Calculated properties

- hexagonal MnK6Te4 (P63mc, No. 186): r2SCAN+rVV10 first-neighbor distance r(Mn–Te) 2.77 Å, first-neighbor distance r(K–Te) 3.41 Å
- orthorhombic Zn6CuLi (Pmm2, No. 25): DFT (r2SCAN) first-neighbor distance r(Cu–Zn) 2.60 Å, dNN(Zn–Zn) 2.63 Å, first-neighbor distance r(Li–Zn) 2.64 Å
- monoclinic HfSc2Li3S6 (C2/m, No. 12): DFT (r2SCAN) first-neighbor distance r(Hf–S) 2.56 Å, first-neighbor distance r(Sc–S) 2.59 Å, first-neighbor distance r(Li–S) 2.62 Å
- rhombohedral Co8NbY3 (R3m, No. 160): DFT (r2SCAN) dNN(Co–Co) 2.44 Å, first-neighbor distance r(Y–Co) 2.84 Å, first-neighbor distance r(Nb–Co) 2.87 Å
- triclinic C12H12ClNO2S3 (P-1, No. 2): r2SCAN+rVV10 first-neighbor distance r(H–N) 1.04 Å, first-neighbor distance r(C–H) 1.08 Å, first-neighbor distance r(C–O) 1.22 Å, dNN(C–C) 1.35 Å, first-neighbor distance r(C–N) 1.36 Å, first-neighbor distance r(O–S) 1.52 Å
- hexagonal SnSrGe (P63/mmc, No. 194): DFT (r2SCAN) first-neighbor distance r(Sn–Ge) 2.74 Å, first-neighbor distance r(Sr–Ge) 3.19 Å, first-neighbor distance r(Sr–Sn) 3.41 Å
- monoclinic Bi5La6Sb (C2/m, No. 12): r2SCAN+rVV10 first-neighbor distance r(La–Sb) 3.28 Å, first-neighbor distance r(La–Bi) 3.30 Å
- rhombohedral Al9Zn3S16 (R3m, No. 160): DFT (r2SCAN) first-neighbor distance r(Al–S) 2.29 Å, first-neighbor distance r(Zn–S) 2.32 Å
- TiFe6Al6 (Immm): DFT (r2SCAN) dNN(Fe–Fe) 2.44 Å, first-neighbor distance r(Fe–Al) 2.51 Å, first-neighbor distance r(Ti–Al) 2.76 Å
- orthorhombic Cr6UP4 (Pmmn, No. 59): DFT (r2SCAN) first-neighbor distance r(Cr–P) 2.37 Å, first-neighbor distance r(U–P) 2.87 Å
- rhombohedral InScMn2O6 (R3, No. 146): r2SCAN+U first-neighbor distance r(Mn–O) 1.94 Å, first-neighbor distance r(Sc–O) 2.06 Å, first-neighbor distance r(In–O) 2.12 Å
- orthorhombic IrRh5Nb6 (Immm, No. 71): DFT (r2SCAN) first-neighbor distance r(Nb–Rh) 2.78 Å, first-neighbor distance r(Nb–Ir) 2.79 Å
- hexagonal Mo3InSe3 (P63/m, No. 176): r2SCAN+rVV10 first-neighbor distance r(Mo–Se) 2.62 Å, first-neighbor distance r(In–Se) 3.36 Å
- rhombohedral Au3Pd3Ti2 (R32, No. 155): DFT (r2SCAN) first-neighbor distance r(Pd–Au) 2.53 Å, first-neighbor distance r(Ti–Pd) 2.80 Å
- rhombohedral ScAgS2 (R-3m, No. 166): DFT (r2SCAN) first-neighbor distance r(Sc–S) 2.60 Å, first-neighbor distance r(Ag–S) 2.79 Å
- La2RhPd3Sn2 (P3m1): DFT (r2SCAN) first-neighbor distance r(Rh–Sn) 2.72 Å, first-neighbor distance r(Pd–Sn) 2.75 Å, first-neighbor distance r(La–Rh) 2.96 Å, first-neighbor distance r(La–Pd) 3.05 Å
- Y4NiRh3 (Pmmm): DFT (r2SCAN) first-neighbor distance r(Y–Ni) 2.93 Å, first-neighbor distance r(Y–Rh) 2.95 Å
- CuScS2 (R3m): DFT (r2SCAN) first-neighbor distance r(Cu–S) 2.23 Å, first-neighbor distance r(Sc–S) 2.52 Å
- tetragonal Pt7ScCa2Si3 (I-4m2, No. 119): DFT (r2SCAN) first-neighbor distance r(Pt–Si) 2.35 Å, dNN(Pt–Pt) 2.86 Å, first-neighbor distance r(Sc–Pt) 2.86 Å, first-neighbor distance r(Ca–Pt) 3.09 Å
- tetragonal In5AgCa (P4/mmm, No. 123): DFT (r2SCAN) first-neighbor distance r(Ag–In) 2.88 Å, dNN(In–In) 3.12 Å, first-neighbor distance r(Ca–In) 3.26 Å
- NaHgIn (P-6m2): DFT (r2SCAN) first-neighbor distance r(Hg–In) 2.90 Å, first-neighbor distance r(Na–Hg) 3.36 Å
- orthorhombic RhSr2 (Pnma, No. 62): DFT (r2SCAN) first-neighbor distance r(Sr–Rh) 3.07 Å
- In5SnBi4 (P4/mmm): r2SCAN+rVV10 dNN(Bi–Bi) 3.33 Å, dNN(In–In) 3.33 Å, dNN(Sn–Sn) 3.33 Å
- cubic π-SnS: r2SCAN+rVV10 first-neighbor distance r(Sn–S) 2.61 Å